{"compound": "Na2FeAlSi4O12", "space_group": "C2, #5", "method": "r2SCAN+U, with HSE06's ε∞", "maximum phonon frequency ω_max at Γ (with NAC) [1/cm]": 1169}